Simulation summary

At the r2SCAN level, AgF4Y (space group P4/mmm, No. 123) shows an ab-plane hole mass of 27 m0 and a hole effective mass along the c axis of 7.3 m0.
According to HSE06 + SOC, free carriers (electrons) in BaO3Se (space group P21/m, No. 11) has a Seebeck coefficient S at T = 900 K and doping concentration 1e+18 cm⁻³ of -750 μV/K, a Seebeck coefficient S at T = 900 K and doping concentration 1e+19 cm⁻³ of -552 μV/K, a Seebeck coefficient S at T = 900 K and doping concentration 1e+20 cm⁻³ of -356 μV/K and a Seebeck coefficient S at T = 900 K and doping concentration 1e+21 cm⁻³ of -170 μV/K.
At the r²SCAN shifted to the HSE06 gap level, Li4SrN2 (space group I41/amd) shows a calculated absorption edge offset above Eg of 0.27 eV, a lowest photon energy with direct absorption coefficient α_dir ≥ 10 μm⁻¹ of 2.75 eV, an α_dir(589 nm) of 1.0 per μm and a limiting efficiency of a 0.5-micrometre-thick solar cell based on the direct absorption spectrum of 17.1 %.
At the r2SCAN level, Sc3Si2 (space group P4/mbm, No. 127) shows a Sc 3d partial density of states at the Fermi level per eV per Sc atom of 0.97 and a Si 3p partial density of states at the Fermi level per eV per Si atom of 0.21.
According to r²SCAN+rVV10, SnGe2Br6 (space group P-3m1) has a conduction-band density-of-states effective mass of 0.62 m0, a 300 K effective density of conduction-band states NC of 1.2e+19 per cm³, an energy separation to the next conduction band of 0.06 eV, a hole effective mass of 5.5 m0, a m*_DOS,h of 9.5 m0 and an effective density of states in the valence band at room temperature of 7.4e+20 per cm³.
According to r²SCAN with HSE06 band edges, terbium incorporated on the zinc sublattice (TbZn) in BeO3Zn2 (space group Imm2, No. 44) (in the growth that favours it most) has a formation energy (EF = Eg/2) of 0.83 eV.
At the HSE06+D3 level, 2H-CrS2 (space group P63/mmc) shows a lowest zone-center optical phonon frequency (negative if imaginary) of 22.02 cm-1.
At the revPBE level, rhombohedral Sb2Te3 (space group R-3m) (remark: it relaxed far from the starting structure; from a calculation that gave no moduli) shows a second-order elastic constant C11 of 40.9 GPa, a second-order elastic constant C12 of 9.1 GPa, a second-order elastic constant C13 of 0.0 GPa, a second-order elastic constant C33 of 0.2 GPa, a second-order elastic constant C44 of 0.0 GPa and a second-order elastic constant C66 of 15.9 GPa.